[r²SCAN] Pd12InSn3 [P4/mmm]: E_form = -0.49 eV/atom
[r²SCAN] AcAuSbH [P3m1]: E_form = -0.86 eV/atom
[LDA] dioptase (CuSiO3·H2O): E_form = -1.81 eV/atom [experiment: formation enthalpy = -324.8 kcal/mol for CuSiO3(H2O), or -1.761 eV/atom (dioptase)]
[r²SCAN] Na2Ba5Mg3H18 [R-3]: E_form = -0.47 eV/atom
[r²SCAN] Rb2K12Se7 [R-3]: E_form = -1.29 eV/atom
[r²SCAN] Zr2S [P63/mmc]: E_form = -1.23 eV/atom
[vdW-DF3-opt1] HfTa2 [P-6m2]: E_form = 0.24 eV/atom
[r²SCAN] FeNi6Cu [P4/mmm]: E_form = -0.04 eV/atom
[HSE06] AgCd2GaTe4 [I-42m]: E_form = -0.50 eV/atom
[r2SCAN+U] LiCr(CO3)(SO4) [P21]: E_form = -1.85 eV/atom
[LDA] GaB2N2P [I-4m2]: E_form = -0.52 eV/atom
[r²SCAN] CaMgNi [Pnma]: E_form = -0.07 eV/atom
[SG4] KNa2Au3Sb2 [R-3m]: E_form = -0.34 eV/atom
[r²SCAN] Sr2Pd2In3 [C2/m]: E_form = -0.67 eV/atom
[r2SCAN+rVV10] Sr4Ni [Cmcm]: E_form = 0.03 eV/atom
[r²SCAN] SnPb2SSe2 [P-3m1]: E_form = -0.58 eV/atom